First-principles data

1. Cs<sub>2</sub>NpTe<sub>3</sub> (#63): r²SCAN+rVV10 spacing between the uppermost valence band and the next one of like spin 0.00 eV
2. BaGeF<sub>6</sub> (#166): r²SCAN shortest Ge–F bond length 1.80 Å, shortest Ba–F bond length 2.79 Å
3. WCo<sub>3</sub> (#223): TPSS net magnetic moment μ 0.7 μB/atom
4. La<sub>2</sub>Pt<sub>3</sub>Ga<sub>2</sub> (#63): r²SCAN free-carrier plasma energy without interband screening 3.07 eV, smallest principal value of unscreened ħω_p 2.43 eV, first (lowest) plasmon energy 13.15 eV, solar absorptivity of the opaque material 45 %, visible light transmittance of a 10 nm film 33 %, spectral width of the hyperbolic regime 0.00 eV
5. Li3Ba2NbN4 (C2/c), electrons: r²SCAN + spin-orbit coupling thermoelectric power (TEP) at 900 K with doping of 1e+18 per cubic centimetre -782 μV K⁻¹, thermoelectric power (TEP) at 900 K with doping of 1e+19 per cubic centimetre -584 μV K⁻¹, thermoelectric power (TEP) at 900 K with doping of 1e+20 per cubic centimetre -385 μV K⁻¹, thermoelectric power (TEP) at 900 K with doping of 1e+21 per cubic centimetre -187 μV K⁻¹
6. Ca2Pd3Au (R-3m): r²SCAN density of states at the Fermi energy including spin-orbit interaction 0.40 per eV per atom
7. RbBSe3 (P21/c), S on Se's site, site 4e at 0.04 0.69 0.86: r²SCAN+rVV10 with HSE06 band edges (remark: further charges may be stable) number of unpaired electrons per defect of charge +1 1, number of unpaired electrons per defect of charge 0 0.00
8. wakefieldite (YVO<sub>4</sub>), T/K = 300: r²SCAN third-order force as a percentage of the second-order force for classical thermal displacements 14, percentage contribution of four-phonon processes to the scattering of heat-carrying phonons 8, percentage of lattice thermal conductivity from wave-like tunnelling 5